Computed values

| Crystal | Space group | System | Theory | Remark | Result |
|---|---|---|---|---|---|
| Cu$_{2}$CdSiTe$_{2}$S$_{2}$(100) | C2, #5 | - | HSE06, as a correction to r²SCAN+rVV10 | - | surface ionisation energy by HSE06 5.07 eV; surface electron affinity by HSE06 3.41 eV |
| ZnMnO$_{3}$(01$\bar{1}$2) | R$\bar{3}$, #148 | against: CdTe | HSE06, as a correction to r²SCAN+rVV10 | - | surface ionisation energy by HSE06 7.47 eV; surface electron affinity by HSE06 4.09 eV |
| MnGaF$_{5}$(11$\bar{2}$) | C2/c, #15 | - | HSE06, as a correction to r²SCAN+rVV10 | - | surface ionisation energy by HSE06 7.98 eV; surface electron affinity by HSE06 at the most stable face 3.14 eV |
| GaVI3 | Cmcm | (010) surface, against: Si | HSE06, as a correction to r²SCAN+rVV10 | - | surface ionisation energy by HSE06 5.38 eV; surface electron affinity by HSE06 2.56 eV |
| MgCd$_{2}$ZnGe$_{4}$N$_{8}$(010) | P1, #1 | against: water | HSE06, as a correction to r²SCAN+rVV10 | about 0.5 eV more on a face of like energy | surface ionisation energy by HSE06 6.30 eV; surface electron affinity by HSE06 3.21 eV |